Within PBEsol, HfNNb in P4/nmm, No. 129 is found to have an incompressibility of 224 GPa.
Ba2TiTaO6 in Fm-3m (at 3 GPa) was studied in PBEsol, where its cell volume per atom equals 12.9 Å³ per atom.